First-principles data

Compound	Symmetry	Theory	Result
tetragonal Au6CdPd	I4/mmm, No. 139	r²SCAN	volume of the unit cell (Z = 2) 278.2 Å³
tetragonal SeTeZn2	P-4m2, No. 115	GGA-PBE	volume of the unit cell 106.0 Å³; number of formula units Z 1
orthorhombic Ga2SiTe5	Imm2, No. 44	r2SCAN+rVV10	volume of the unit cell 500.2 Å³; number of formula units Z 2
orthorhombic Sb2ZnZr5	Pnma, No. 62	r2SCAN+rVV10	volume of the unit cell 689.0 Å³; number of formula units Z 4; volume per atom 21.53 Å³
triclinic La2NaOS5Ta	P1, No. 1	r²SCAN	volume of the unit cell 224.4 Å³; number of atoms in the cell 10
rhombohedral ClOY	-	HSE06+D3	volume of the unit cell (hexagonal axes, 18 atoms) 350.3 Å³
rhombohedral AlBiLaO6Sc	R3, No. 146	DFT-LDA	volume of the unit cell (hexagonal axes, Z = 3) 351.9 Å³; volume per atom 11.73 Å³
monoclinic Cs2FeO4	P21/m, No. 11	GGA-PBE	volume of the unit cell 360.5 Å³; number of formula units Z 2